Calculated properties

r²SCAN predicts that NaBF4 [I41/a] has a unit cell volume (24 atoms) of 256.3 Å³ and a volume per atom of 10.68 Å³. SevenNet-l3i5 (machine-learned potential) predicts that Pb2HfSnO6 [R3m] has a unit cell volume (hexagonal axes, Z = 3) of 434.3 Å³. r2SCANh predicts that cubic HfYO<sub>3</sub>F [Fd-3m, #227] has a unit cell volume (Z = 16) of 1133 Å³ and a volume per atom of 11.80 Å³. MACE-MPA-0 (machine-learned potential) predicts that rhombohedral Y<sub>3</sub>SbO<sub>6</sub> [R-3, #148] has a unit cell volume (hexagonal axes, Z = 6) of 935.0 Å³. BEEF-vdW predicts that Ir2Rh [Immm] has a unit cell volume of 86.93 Å³, a number of atoms in the cell of 6 and a volume per atom of 14.49 Å³. r²SCAN gives hexagonal MgCsCl<sub>3</sub> [P6<sub>3</sub>/mmc, #194] a unit cell volume of 285.8 Å³ and a number of formula units Z of 2. PET-OMAD-S (machine-learned potential) gives K2HgSnSSe3 [Cm] a unit cell volume (Z = 2) of 483.5 Å³. PET-OMat-S (machine-learned potential) gives hexagonal intermetallic YScPt<sub>4</sub>Al<sub>2</sub> [P-6m2, #187] a unit cell volume of 145.1 Å³ and a number of atoms in the cell of 8. r2SCAN+D3(BJ) gives tetragonal TeSe<sub>2</sub> [P4<sub>1</sub>2<sub>1</sub>2, #92] a unit cell volume of 365.3 Å³ and a number of formula units Z of 4. EAM (force field) gives orthorhombic intermetallic TiTaW<sub>2</sub> [Cmm2, #35] a unit cell volume (8 atoms) of 134.1 Å³. r²SCAN predicts that monoclinic Hg<sub>2</sub>W<sub>2</sub>O<sub>7</sub> (mercury tungsten oxide) [P2/c, #13] has a unit cell volume of 333.3 Å³ and a number of formula units Z of 2. PET-MAD-S 1.6 (machine-learned potential) predicts that CuAu-ordered GaInSb<sub>2</sub> has a unit cell volume of 127.7 Å³, a number of formula units Z of 1 and a volume per atom of 31.93 Å³.